crystal, space group, functional, result
Rb2Ac3AsS4, R-3m, r²SCAN+rVV10, "cell volume (hexagonal axes, 30 atoms) 980.4 Å³"
Sc6In2BN, P4/mmm, SevenNet-0 (machine-learned potential), cell volume 191.7 Å³; number of atoms in the cell 10
Sr4BiSbO, I4mm, r²SCAN+rVV10, cell volume 431.9 Å³; number of atoms in the cell 14
CrZrCN, Cm, PBEsol, cell volume (Z = 2) 82.88 Å³